Calculated properties

Task: estimate the r²SCAN result for Cr3MgN4 (Pm-3m).
Answer: cell volume (Z = 1) 71.36 Å³

Task: estimate the r2SCAN+rVV10 result for Ag3RbS2 (P-3m1).
Answer: volume of the conventional unit cell 161.1 Å³, number of formula units Z 1 and volume per atom 26.85 Å³

Task: estimate the r²SCAN result for Cu4La2Ge3As (P4mm).
Answer: conventional cell volume 181.4 Å³ and number of formula units Z 1

Task: estimate the GGA-PBEsol result for Zn2La (P6/mmm).
Answer: unit cell volume 64.40 Å³ and number of formula units Z 1

Task: estimate the r2SCAN+rVV10 result for ordered In0.5Ga0.5S (I4/mcm).
Answer: unit cell volume (16 atoms) 359.7 Å³

Q: What does GGA-PBEsol give for MoCuZn2 (P4/mmm)?
A: The volume of the conventional unit cell is 53.10 Å³ and the number of formula units Z is 1.

Q: What does BEEF-vdW give for Co2IrMo (Ama2) (remark: doubtful)?
A: The unit cell volume is 206.0 Å³ and the number of formula units Z is 4.

Q: What does r2SCAN+D3(BJ) give for AgSrP (P63/mmc)?
A: The cell volume (Z = 2) is 137.2 Å³.

Task: estimate the HSE06+D3 result for HfSeHI (Cm).
Answer: unit-cell volume (Z = 2) 162.8 Å³ and volume per atom 20.35 Å³

Q: What does r²SCAN give for ilmenite-type LiAsO3 (R-3)?
A: The unit cell volume (hexagonal axes) is 283.7 Å³ and the number of atoms in the cell is 30.

Task: estimate the r2SCAN+rVV10 result for TaAs (I41md).
Answer: volume of the unit cell 138.4 Å³ and number of atoms in the cell 8

Task: estimate the r2SCAN+rVV10 result for HgRbCsCl4 (P21/m).
Answer: unit-cell volume 455.4 Å³, number of formula units Z 2 and volume per atom 32.53 Å³

Q: What does r2SCAN+SOC give for Sn4CuPd (P4/mmm)?
A: The volume of the unit cell (6 atoms) is 134.3 Å³.

Q: What does GGA-PBE give for Rh2CeAs2 (P4/nmm)?
A: The volume of the conventional unit cell (Z = 2) is 183.1 Å³.

Task: estimate the r²SCAN result for Al12CuCo4 (C2/m).
Answer: unit cell volume (Z = 6) 1402 Å³ and volume per atom 13.75 Å³

Q: What does HSE06 give for BeZnSi2P4 (I-42m)?
A: The conventional cell volume (16 atoms) is 283.0 Å³.

Task: estimate the GGA-PBEsol result for In4AlP3SbAs (Cm).
Answer: unit cell volume 529.7 Å³ and number of formula units Z 2

Task: estimate the r²SCAN result for InAgTe2 (P3m1).
Answer: unit cell volume 137.6 Å³, number of formula units Z 1 and volume per atom 34.40 Å³

Task: estimate the r2SCAN+rVV10 result for LiNa2SbSe3 (P213).
Answer: cell volume V 688.5 Å³ and number of atoms in the cell 28

Q: What does vdW-DF2 give for Cr2LaSiGeC (P4mm)?
A: The cell volume V is 96.87 Å³ and the number of atoms in the cell is 6.

Task: estimate the HSEsol result for Y2MnZnC (P4/mmm) (remark: doubtful).
Answer: volume of the conventional unit cell 96.30 Å³, number of formula units Z 1 and volume per atom 19.26 Å³

Q: What does r2SCAN+rVV10 give for BiRh3S6 (P63/m)?
A: The volume of the unit cell is 366.8 Å³, the number of formula units Z is 2 and the volume per atom is 18.34 Å³.

Task: estimate the r²SCAN result for NiCsO2 (C2/m).
Answer: unit cell volume (16 atoms) 349.1 Å³

Q: What does r²SCAN give for SnSi2 (C2/m)?
A: The cell volume V (24 atoms) is 580.7 Å³.

Q: What does GGA-PBEsol give for Al5PAs3Sb (R3m)?
A: The cell volume V (hexagonal axes) is 705.5 Å³ and the number of atoms in the cell is 30.

Task: estimate the rev-vdW-DF2 result for TiHf3S6Se2 (Cm).
Answer: unit cell volume (24 atoms) 533.8 Å³ and volume per atom 22.24 Å³

Q: What does r²SCAN give for PtMn3O (P-4m2)?
A: The unit-cell volume (5 atoms) is 67.27 Å³.

Task: estimate the GGA-PBEsol result for Tl6SiGeF14 (Cmmm).
Answer: unit-cell volume 733.5 Å³, number of formula units Z 2 and volume per atom 16.67 Å³

Q: What does LAK give for 4H-Si (P63/mmc)?
A: The unit cell volume (8 atoms) is 162.9 Å³.

Q: What does rev-vdW-DF2 give for GeMoS2Se2 (Cm)?
A: The cell volume is 252.3 Å³, the number of atoms in the cell is 12 and the volume per atom is 21.03 Å³.

Task: estimate the vdW-DF3-opt1 result for Rh3NbTi2 (P4/mmm).
Answer: unit-cell volume 89.07 Å³, number of formula units Z 1 and volume per atom 14.84 Å³

Q: What does r²SCAN give for In4GaYN6 (Cm)?
A: The unit-cell volume is 366.1 Å³ and the number of atoms in the cell is 24.